According to GGA-PBEsol, orthoferrite TmFeO<sub>3</sub> has a unit-cell volume (Z = 4) of 213.0 Å³.
At the r2SCAN+rVV10 level, LaI2 [R-3m] shows a cell volume V (hexagonal axes, 9 atoms) of 360.8 Å³ and a volume per atom of 40.09 Å³.
At the GGA-PBEsol level, YNi<sub>2</sub>P<sub>2</sub> [#139] shows a unit cell volume (10 atoms) of 136.4 Å³ and a volume per atom of 13.64 Å³.
At the r²SCAN level, Nb4NiRu [P2/m] shows a unit cell volume of 97.45 Å³, a number of atoms in the cell of 6 and a volume per atom of 16.24 Å³.